r2SCAN+DMFT at 600 K with a fixed double counting predicts that monoclinic NiCoS4 in P2_1/c, #14 (double counting: fixed, bands: r2scan, kelvin: 600) has a magnetic-ion share of the DMFT DOS at the gap edge where that share is smaller (0 if gapless or if a wide band sets the gap) of 0.00 % and an electronic heat capacity coefficient by DMFT of 26.4 mJ/(mol K²).
PBEsol+DMFT at 600 K with a fixed double counting predicts that V8Rh in I4/mmm (double counting: fixed, bands: pbesol, kelvin: 600) has a magnetic-ion share of the DMFT DOS at the gap edge where that share is smaller (0 if gapless or if a wide band sets the gap) of 0.00 % and an electronic heat capacity coefficient by DMFT of 34.2 mJ/(mol K²).
r2SCAN+DMFT at 600 K with a fixed double counting predicts that rhombohedral Ti5Te6 in R-3, #148 (double counting: fixed, bands: r2scan, kelvin: 600) has a magnetic-ion share of the DMFT DOS at the gap edge where that share is smaller (0 if gapless or if a wide band sets the gap) of 0.00 % and an electronic heat capacity coefficient by DMFT of 51 mJ/(mol K²).
PBEsol+DMFT at 600 K with a fixed double counting predicts that Ti4V7Al in P-3m1 (double counting: fixed, bands: pbesol, kelvin: 600) has a magnetic-ion share of the DMFT DOS at the gap edge where that share is smaller (0 if gapless or if a wide band sets the gap) of 0.00 % and an electronic heat capacity coefficient by DMFT of 106 mJ/(mol K²).
PBEsol+DMFT at 600 K with a fixed double counting gives hexagonal ZrTiAs2 in P6_3mc, #186 a magnetic-ion share of the DMFT DOS at the gap edge where that share is smaller (0 if gapless or if a wide band sets the gap) of 0.00 % and an electronic heat capacity coefficient by DMFT of 4.4 mJ/(mol K²).
r2SCAN+DMFT at 600 K with a fixed double counting predicts that orthorhombic Ti2ReIr in Cmcm, #63 has a magnetic-ion share of the DMFT DOS at the gap edge where that share is smaller (0 if gapless or if a wide band sets the gap) of 0.00 % and an electronic heat capacity coefficient by DMFT of 1.6 mJ/(mol K²).
r2SCAN+DMFT at 600 K with a fixed double counting predicts that LaMg4Ni2 in P42/mnm has a magnetic-ion share of the DMFT DOS at the gap edge where that share is smaller (0 if gapless or if a wide band sets the gap) of 0.00 % and an electronic heat capacity coefficient by DMFT of 8.61 mJ/(mol K²).
PBEsol+DMFT at 600 K with a fixed double counting gives monoclinic Ti3VFe4Sb4 in Pm, #6 a magnetic-ion share of the DMFT DOS at the gap edge where that share is smaller (0 if gapless or if a wide band sets the gap) of 0.00 % and an electronic heat capacity coefficient by DMFT of 96 mJ/(mol K²).
PBEsol+DMFT at 600 K with a fixed double counting gives orthorhombic TiAsTe in Immm, #71 a magnetic-ion share of the DMFT DOS at the gap edge where that share is smaller (0 if gapless or if a wide band sets the gap) of 0.00 % and an electronic heat capacity coefficient by DMFT of 0.924 mJ/(mol K²).
PBEsol+DMFT at 600 K with a fixed double counting gives θ-dinickel silicide (Ni2Si) in P6_3/mmc, #194 a magnetic-ion share of the DMFT DOS at the gap edge where that share is smaller (0 if gapless or if a wide band sets the gap) of 0.00 % and an electronic heat capacity coefficient by DMFT of 4.98 mJ/(mol K²).
PBEsol+DMFT at 600 K with a fixed double counting gives ZrTiVMn3 in P63mc (double counting: fixed, bands: pbesol, kelvin: 600) a magnetic-ion share of the DMFT DOS at the gap edge where that share is smaller (0 if gapless or if a wide band sets the gap) of 0.00 % and an electronic heat capacity coefficient by DMFT of 27.0 mJ/(mol K²).
r2SCAN+DMFT at 600 K with a fixed double counting gives Ni8Pd in I4/mmm a magnetic-ion share of the DMFT DOS at the gap edge where that share is smaller (0 if gapless or if a wide band sets the gap) of 0.00 % and an electronic heat capacity coefficient by DMFT of 148.5 mJ/(mol K²).
r2SCAN+DMFT at 600 K with a fixed double counting predicts that V2CP MAX phase in P63/mmc has a magnetic-ion share of the DMFT DOS at the gap edge where that share is smaller (0 if gapless or if a wide band sets the gap) of 0.00 % and an electronic heat capacity coefficient by DMFT of 4.60 mJ/(mol K²).
r2SCAN+DMFT at 600 K with a fixed double counting predicts that orthorhombic YNi5Zn7 in Imm2, #44 has a magnetic-ion share of the DMFT DOS at the gap edge where that share is smaller (0 if gapless or if a wide band sets the gap) of 0.00 % and an electronic heat capacity coefficient by DMFT of 16.5 mJ/(mol K²).
PBEsol+DMFT at 600 K with a fixed double counting predicts that tetragonal Fe3CoAl6 in P4/mmm, #123 (double counting: fixed, bands: pbesol, kelvin: 600) has a magnetic-ion share of the DMFT DOS at the gap edge where that share is smaller (0 if gapless or if a wide band sets the gap) of 0.00 % and an electronic heat capacity coefficient by DMFT of 35 mJ/(mol K²).
PBEsol+DMFT at 600 K with a fixed double counting gives orthorhombic Nb2V4InSn in Amm2, #38 a magnetic-ion share of the DMFT DOS at the gap edge where that share is smaller (0 if gapless or if a wide band sets the gap) of 0.00 % and an electronic heat capacity coefficient by DMFT of 36.0 mJ/(mol K²).
r2SCAN+DMFT at 600 K with a fixed double counting gives monoclinic Ti5NbC3 in C2/m, #12 a magnetic-ion share of the DMFT DOS at the gap edge where that share is smaller (0 if gapless or if a wide band sets the gap) of 0.00 % and an electronic heat capacity coefficient by DMFT of 13.23 mJ/(mol K²).
r2SCAN+DMFT at 600 K with a fixed double counting predicts that tetragonal MnGa3 in P4_2/mnm, #136 has a magnetic-ion share of the DMFT DOS at the gap edge where that share is smaller (0 if gapless or if a wide band sets the gap) of 0.00 % and an electronic heat capacity coefficient by DMFT of 14.96 mJ/(mol K²).
PBEsol+DMFT at 600 K with a fixed double counting gives tetragonal LaNiGe3 in I4mm, #107 a magnetic-ion share of the DMFT DOS at the gap edge where that share is smaller (0 if gapless or if a wide band sets the gap) of 0.00 % and an electronic heat capacity coefficient by DMFT of 3.0 mJ/(mol K²).
PBEsol+DMFT at 600 K with a fixed double counting gives hexagonal HfTi2Nb6WSe16 in P-6m2, #187 (double counting: fixed, bands: pbesol, kelvin: 600) a magnetic-ion share of the DMFT DOS at the gap edge where that share is smaller (0 if gapless or if a wide band sets the gap) of 0.00 % and an electronic heat capacity coefficient by DMFT of 39 mJ/(mol K²).
PBEsol+DMFT at 600 K with a fixed double counting predicts that rhombohedral Sc4Fe2NiBe in R-3m, #166 (double counting: fixed, bands: pbesol, kelvin: 600) has a magnetic-ion share of the DMFT DOS at the gap edge where that share is smaller (0 if gapless or if a wide band sets the gap) of 0.00 % and an electronic heat capacity coefficient by DMFT of 32.8 mJ/(mol K²).
PBEsol+DMFT at 600 K with a fixed double counting gives Tm5Co2Ag in I4/mcm (remark: 4f levels left out) a magnetic-ion share of the DMFT DOS at the gap edge where that share is smaller (0 if gapless or if a wide band sets the gap) of 0.00 % and an electronic heat capacity coefficient by DMFT of 17.6 mJ/(mol K²).
PBEsol+DMFT at 600 K with a fixed double counting gives cubic Ni9S8 in Fm-3m, #225 (double counting: fixed, kelvin: 600) a magnetic-ion share of the DMFT DOS at the gap edge where that share is smaller (0 if gapless or if a wide band sets the gap) of 0.00 % and an electronic heat capacity coefficient by DMFT of 66 mJ/(mol K²).
r2SCAN+DMFT at 600 K with a fixed double counting gives monoclinic Nb2VC2 in C2/m, #12 a magnetic-ion share of the DMFT DOS at the gap edge where that share is smaller (0 if gapless or if a wide band sets the gap) of 0.00 % and an electronic heat capacity coefficient by DMFT of 5.45 mJ/(mol K²).
r2SCAN+DMFT at 600 K with a fixed double counting gives orthorhombic MnFeB2 in Amm2, #38 a magnetic-ion share of the DMFT DOS at the gap edge where that share is smaller (0 if gapless or if a wide band sets the gap) of 0.00 % and an electronic heat capacity coefficient by DMFT of 50.36 mJ/(mol K²).
r2SCAN+DMFT at 600 K with a fixed double counting gives rhombohedral Zr2Mo2C3 in R-3m, #166 (double counting: fixed, bands: r2scan, kelvin: 600) a magnetic-ion share of the DMFT DOS at the gap edge where that share is smaller (0 if gapless or if a wide band sets the gap) of 0.00 % and an electronic heat capacity coefficient by DMFT of 8.4 mJ/(mol K²).
PBEsol+DMFT at 600 K with a fixed double counting gives monoclinic Dy4Mg3Co2 in P2/m, #10 (remark: 4f levels left out) a magnetic-ion share of the DMFT DOS at the gap edge where that share is smaller (0 if gapless or if a wide band sets the gap) of 0.00 % and an electronic heat capacity coefficient by DMFT of 24.75 mJ/(mol K²).
PBEsol+DMFT at 600 K with a fixed double counting gives rhombohedral Ni7S16 in R-3, #148 (double counting: fixed, kelvin: 600) a magnetic-ion share of the DMFT DOS at the gap edge where that share is smaller (0 if gapless or if a wide band sets the gap) of 0.00 % and an electronic heat capacity coefficient by DMFT of 71 mJ/(mol K²).
r2SCAN+DMFT at 600 K with a fixed double counting predicts that orthorhombic YCoSn in Pnma, #62 has a magnetic-ion share of the DMFT DOS at the gap edge where that share is smaller (0 if gapless or if a wide band sets the gap) of 0.00 % and an electronic heat capacity coefficient by DMFT of 9.36 mJ/(mol K²).
PBEsol+DMFT at 600 K with a fixed double counting gives rhombohedral MgTi3C2N2 in R-3m, #166 (double counting: fixed, bands: pbesol, kelvin: 600) a magnetic-ion share of the DMFT DOS at the gap edge where that share is smaller (0 if gapless or if a wide band sets the gap) of 0.00 % and an electronic heat capacity coefficient by DMFT of 2.4 mJ/(mol K²).
PBEsol+DMFT at 600 K predicts that tetragonal Na4HgPdO3 in P4/mmm, #123 (double counting: following, bands: pbesol, kelvin: 600) has a magnetic-ion share of the DMFT DOS at the gap edge where that share is smaller (0 if gapless or if a wide band sets the gap) of 0.00 % and an electronic heat capacity coefficient by DMFT of 12.6 mJ/(mol K²).
PBEsol+DMFT at 600 K with a fixed double counting gives orthorhombic Ni3Rh13 in Amm2, #38 a magnetic-ion share of the DMFT DOS at the gap edge where that share is smaller (0 if gapless or if a wide band sets the gap) of 0.00 % and an electronic heat capacity coefficient by DMFT of 82.6 mJ/(mol K²).